[r2SCAN+rVV10] CsAgUTe3 (010) surface [Cmcm], terminated by a half-occupied layer of Cs over 2 Te, from the bulk band edges: surface electron affinity χ = 2.23 eV
[HSE06 hybrid DFT] Cd4ZnTe5 [R3m], (01-120) surface, ending in Cd4ZnTe5 over Cd4ZnTe5, from the bulk band edges: surface electron affinity χ = 4.05 eV
[r2SCAN+U] YCrSeO6 (0001) surface [P-31c], terminated by a half-occupied layer of CrSe over 3 O, from the bulk band edges: surface electron affinity χ = 2.87 eV
[r2SCAN meta-GGA] Ba4HfTi3O12 (100) surface [I4mm], terminated by HfTi3O8 over Ba4O4, from the bulk band edges: surface electron affinity χ = 4.07 eV